Calculated properties

magnesium cadmium selenide (MgCd$_{2}$Se$_{3}$) (#36)
functional: HSE06 hybrid DFT
unit cell volume: 674.1 Å³
number of atoms in the cell: 24

HfPd$_{4}$Al$_{3}$ intermetallic (#166)
functional: DFT (PBEsol)
volume of the unit cell (hexagonal axes, 24 atoms): 362.0 Å³
volume per atom: 15.09 Å³

europium aluminum tantalum oxide (Eu$_{2}$AlTaO$_{6}$) (#225)
functional: DFT (PBE)
cell volume (40 atoms): 481.2 Å³
volume per atom: 12.03 Å³

titanium vanadium carbide (TiVC$_{2}$) (#123)
functional: PET-OMat-S (machine-learned potential)
unit cell volume (4 atoms): 38.20 Å³
volume per atom: 9.551 Å³

tantalum niobium oxide (TaNbO$_{5}$) (#10)
functional: DFT (PBEsol)
unit cell volume: 242.2 Å³
number of atoms in the cell: 14

rutile TiO$_{2}$
functional: PET-OMAD-S+D3(BJ) (machine-learned potential)
unit-cell volume (Z = 2): 60.94 Å³

Mo$_{4}$Pd$_{3}$Au intermetallic (#99)
functional: DFT (PBEsol)
cell volume (Z = 1): 120.9 Å³

Mn$_{5}$Mo intermetallic (#12)
functional: r2SCAN+rVV10
remark: doubtful
volume of the unit cell: 173.0 Å³
number of formula units Z: 2

Ni2AuIn (P4/mmm)
functional: r2SCAN meta-GGA
volume of the unit cell: 57.45 Å³
number of atoms in the cell: 4

Ge$_{2}$ZrSiO$_{6}$ (#25)
functional: r2SCAN meta-GGA
cell volume V (Z = 1): 123.3 Å³

hafnium tungsten nitride (HfWN$_{2}$) (#174)
functional: PET-MAD-S 1.6 (machine-learned potential)
unit cell volume: 138.6 Å³
number of atoms in the cell: 12
volume per atom: 11.55 Å³

RuCu8 (I4/mmm)
functional: MACE-MPA-0 (machine-learned potential)
conventional cell volume (Z = 2): 221.6 Å³
volume per atom: 12.31 Å³

InBi2 (P6/mmm)
functional: DFT (PBEsol)
cell volume V: 89.97 Å³
number of atoms in the cell: 3

Pt$_{8}$NiAu intermetallic (#83)
functional: MACE-MPA-0 (machine-learned potential)
unit cell volume (10 atoms): 154.9 Å³

ordered Mg$_{0.5}$Hg$_{0.5}$O (#59)
functional: r2SCAN meta-GGA
conventional cell volume: 99.12 Å³
number of atoms in the cell: 8

Ba2RuH6 (Fm-3m)
functional: DFT (PBEsol)
unit cell volume (36 atoms): 502.2 Å³

Cu$_{3}$AsO$_{4}$ (#121)
functional: r2SCAN meta-GGA
cell volume V: 191.5 Å³
number of atoms in the cell: 16

1T-TiTe$_{2}$ (#164)
functional: r2SCAN+rVV10
volume of the unit cell (3 atoms): 81.93 Å³

NaSc4Se5 (Immm)
functional: r2SCAN+rVV10
unit cell volume: 414.6 Å³
number of formula units Z: 2
volume per atom: 20.73 Å³

calcium silver phosphide (CaAg$_{2}$P) (#8)
functional: HISS
unit cell volume: 182.5 Å³
number of atoms in the cell: 8

cubic TiBaO$_{3}$
functional: DFT (PBEsol)
unit-cell volume (Z = 1): 63.25 Å³

alpha-Si$_{3}$N$_{4}$
functional: PET-OMat-S (machine-learned potential)
unit cell volume: 298.7 Å³
number of atoms in the cell: 28

CuIn intermetallic (#166)
functional: PET-OMAD-S (machine-learned potential)
volume of the unit cell (hexagonal axes, 6 atoms): 103.7 Å³
volume per atom: 17.28 Å³

InKC$_{2}$O$_{6}$ (#148)
functional: r2SCAN+D3(BJ)-ATM
unit cell volume (hexagonal axes, 30 atoms): 391.5 Å³
volume per atom: 13.05 Å³